According to HSE, a Si-on-O antisite in glassy O₄₅.₄₅Hf₁₈.₁₈Si₁₈.₁₈N₁₈.₁₈ (mean of the individual site values) (remark: this method missed its lab check in oxides; a learned potential made the glass) has a vertical (Franck–Condon) 0 → +1 transition level above the VBM of 1.35 eV, a vertical (Franck–Condon) 0 → +1 transition level below the CBM of 2.98 eV, a vertical (Franck–Condon) -1 → 0 transition level above the VBM of 2.03 eV, a vertical (Franck–Condon) -1 → 0 transition level below the CBM of 2.37 eV, a vertical (Franck–Condon) -2 → -1 transition level above the VBM of 2.38 eV and a vertical (Franck–Condon) -2 → -1 transition level below the CBM of 2.01 eV.

At the HSE level, Zr on Ge's site in amorphous GeO2 (mean over sites) (remark: this method missed its lab check; a learned potential made the glass) shows a vertical (Franck–Condon) +1 → 0 transition level above the VBM of 2.33 eV and a vertical (Franck–Condon) +1 → 0 transition level below the CBM of 2.89 eV.

According to HSE, interstitial C in glassy O₆₂.₅Al₂₅Hf₁₂.₅ (mean of the individual site values) (remark: this method missed its lab check; a learned potential made the glass) has a vertical (Franck–Condon) +1 → +2 transition level above the VBM of 1.67 eV, a vertical (Franck–Condon) +1 → +2 transition level below the CBM of 4.06 eV, a vertical (Franck–Condon) +1 → 0 transition level above the VBM of 5.40 eV, a vertical (Franck–Condon) +1 → 0 transition level below the CBM of 0.33 eV, a vertical (Franck–Condon) 0 → +1 transition level above the VBM of 1.43 eV and a vertical (Franck–Condon) 0 → +1 transition level below the CBM of 4.30 eV.

At the HSE level, interstitial N in glassy O₇₁.₄₃Ta₂₈.₅₇ (mean of the individual site values) (remark: this method missed its lab check; a learned potential made the glass) shows a vertical (Franck–Condon) -1 → 0 transition level above the VBM of 1.16 eV, a vertical (Franck–Condon) -1 → 0 transition level below the CBM of 3.73 eV, a vertical (Franck–Condon) -2 → -1 transition level above the VBM of 0.67 eV, a vertical (Franck–Condon) -2 → -1 transition level below the CBM of 4.22 eV, a vertical (Franck–Condon) -2 → -3 transition level above the VBM of 4.05 eV and a vertical (Franck–Condon) -2 → -3 transition level below the CBM of 0.83 eV.

At the HSE level, a Ti substitutional on Si in glassy O₅₅.₅₆Na₂₂.₂₂Si₂₂.₂₂ (mean of the individual site values) (remark: this method missed its lab check; a learned potential made the glass; HSE06 spreads holes too much in silica) shows a vertical (Franck–Condon) -1 → 0 transition level above the VBM of 2.94 eV, a vertical (Franck–Condon) -1 → 0 transition level below the CBM of 2.28 eV, a vertical (Franck–Condon) -2 → -1 transition level above the VBM of 1.74 eV and a vertical (Franck–Condon) -2 → -1 transition level below the CBM of 3.48 eV.